CNbW [R3m]; PBE; volume of the unit cell (hexagonal axes): 120.5 Å³; number of formula units Z: 3
FeZr2 [I4/mmm]; PBEsol; unit-cell volume (Z = 2): 105.1 Å³; volume per atom: 17.51 Å³